Crystal	Symmetry	Method	Remark	Result
Ba<sub>2</sub>SrNb<sub>2</sub>O<sub>8</sub>	P2<sub>1</sub>/m, No. 11	DFT (r2SCAN)	-	unit cell volume 436.0 Å³; number of formula units Z 2
Zr<sub>2</sub>CuZn<sub>6</sub>	P6/mmm, No. 191	DFT (r2SCAN)	-	cell volume (Z = 1) 142.3 Å³
Pt15VSe16	Fmm2	DFT (r2SCAN)	-	unit cell volume 2780 Å³; number of atoms in the cell 128
chalcopyrite CuGaTe2	I-42d	PET-OMat-S (machine-learned potential)	-	unit cell volume (16 atoms) 451.3 Å³
Li4TlBiO6	C2	DFT (r2SCAN)	-	cell volume 257.0 Å³; number of atoms in the cell 24
ordered PbZr<sub>0.5</sub>Ti<sub>0.5</sub>O<sub>3</sub>	I4mm, No. 107	SevenNet-0 (machine-learned potential)	-	unit cell volume 284.8 Å³; number of atoms in the cell 20
RbPb<sub>2</sub>I<sub>5</sub>	I4/mcm, No. 140	PBE+D3(BJ)	-	unit cell volume (Z = 4) 1245 Å³
CaNi<sub>47</sub>Cu<sub>16</sub>	I4/mmm, No. 139	DFT (r2SCAN)	-	unit cell volume (128 atoms) 1394 Å³
B2 WMo	-	optB88-vdW	-	volume of the conventional unit cell 31.98 Å³; number of formula units Z 1
chalcopyrite silver gallium telluride	-	r²SCAN+rVV10	-	volume of the conventional unit cell 482.2 Å³; number of atoms in the cell 16
Zr9WMn3Ni	P63/mmc	DFT-PBE	-	unit-cell volume 530.9 Å³; number of formula units Z 2
MoTaN	P4/nmm, No. 129	r²SCAN+rVV10+SOC	-	conventional cell volume (Z = 2) 75.40 Å³; volume per atom 12.57 Å³
CdAlGaS<sub>4</sub>	C2, No. 5	SevenNet-0 (machine-learned potential)	-	volume of the unit cell (Z = 2) 329.7 Å³
rutile titanium dioxide	-	SevenNet-l3i5 (machine-learned potential)	-	conventional cell volume (Z = 2) 64.21 Å³
PrCuAl<sub>3</sub>	I4mm, No. 107	DFT-PBEsol	-	unit cell volume (10 atoms) 184.9 Å³; volume per atom 18.49 Å³
ordered CdS<sub>0.5</sub>Se<sub>0.5</sub>	P4/nmm, No. 129	rVV10	-	volume of the unit cell (8 atoms) 180.7 Å³
PbCdZn<sub>4</sub>BeIn<sub>8</sub>Se<sub>20</sub>	P1, No. 1	r²SCAN+rVV10	-	cell volume V 929.2 Å³; number of formula units Z 1
Li<sub>5</sub>PO<sub>5</sub>	C2/m, No. 12	DFT-PBEsol	-	volume of the conventional unit cell (22 atoms) 176.4 Å³
Sn<sub>2</sub>OF<sub>5</sub>	C2/m, No. 12	DFT (LDA)	-	conventional cell volume (32 atoms) 436.7 Å³
layered LiCoO2	R-3m	DFT-PBEsol	-	cell volume V (hexagonal axes, 12 atoms) 94.70 Å³
BaFe<sub>12</sub>O<sub>19</sub> (barium hexaferrite)	P6<sub>3</sub>/mmc, No. 194	revPBE+D3	D3 may have made this false	unit-cell volume 689.3 Å³; number of formula units Z 2; volume per atom 10.77 Å³
CoSi (cobalt monosilicide)	C2/m, No. 12	DFT-PBEsol	doubtful: it relaxed to a cell whose proportions differ from the given one's by over 8%	unit cell volume 95.19 Å³; number of atoms in the cell 8
CuS	P-3m1	r²SCAN+rVV10	-	cell volume (4 atoms) 64.60 Å³
TiC (titanium carbide)	P6<sub>3</sub>mc, No. 186	MACE-MPA-0 (machine-learned potential)	-	volume of the conventional unit cell 95.84 Å³; number of atoms in the cell 8
SrTl	Pm-3m, No. 221	DFT-PBEsol	-	unit cell volume (2 atoms) 64.68 Å³
Zr<sub>2</sub>SnPtS<sub>8</sub>	C2/m, No. 12	GFN1-xTB (tight binding)	-	volume of the unit cell (Z = 2) 486.0 Å³; volume per atom 20.25 Å³
Al<sub>3</sub>O<sub>4</sub>	Imma, No. 74	DFT-PBE	-	unit cell volume (Z = 4) 275.8 Å³
Ge<sub>2</sub>BiSb<sub>3</sub>Te<sub>8</sub>	C222, No. 21	PET-MAD-S 1.6 (machine-learned potential)	-	volume of the unit cell 906.4 Å³; number of atoms in the cell 28; volume per atom 32.37 Å³
C40 tantalum disilicide	P6<sub>4</sub>22, No. 181	rSCAN	-	cell volume V 130.0 Å³; number of atoms in the cell 9
NaCN (sodium cyanide)	Pnma, No. 62	r²SCAN+D4	-	volume of the unit cell (Z = 4) 312.6 Å³; volume per atom 26.05 Å³
CdAs2	P43212	hybrid DFT (HSE06)	-	volume of the unit cell 662.2 Å³; number of formula units Z 8; volume per atom 27.59 Å³
Y4Rh7P6	Im-3m	DFT (r2SCAN)	-	unit cell volume (34 atoms) 544.7 Å³